1. Bi3SeS3 (space group P2_1/m): r²SCAN with spin–orbit coupling (remark: The undoped crystal's own electrons and holes change the coefficient by 10 μV/K or more up to 10²¹ per cm³ at 300 K, up to 10²¹ at 600 K and up to 10²¹ at 900 K, and the second set's often at heavier doping and lower temperature too. Those values, of which some even have their sign reversed, hang on the overlap, and on giving electrons and holes the same relaxation time. r2SCAN can close a real gap. HSE06 gives these bands no gap) 300 K thermoelectric power (TEP) without doping -3 μV/K, 600 K thermoelectric power (TEP) without doping -7 μV/K, 900 K thermoelectric power (TEP) without doping -12 μV/K
2. Ba2AlTe4 (space group P21/m): r²SCAN with spin–orbit coupling (remark: The undoped crystal's own electrons and holes change the coefficient by 10 μV/K or more up to 10²⁰ per cm³ at 300 K, up to 10²¹ at 600 K and up to 10²¹ at 900 K, and the second set's often at heavier doping and lower temperature too. Those values, of which some even have their sign reversed, hang on the overlap, and on giving electrons and holes the same relaxation time. r2SCAN can close a real gap. HSE06 gives these bands no gap) Seebeck coefficient α without doping (third most conductive axis, T = 300 K) -9 μV/K, Seebeck coefficient α without doping (third most conductive axis, T = 600 K) 18 μV/K, Seebeck coefficient α without doping (third most conductive axis, T = 900 K) 47 μV/K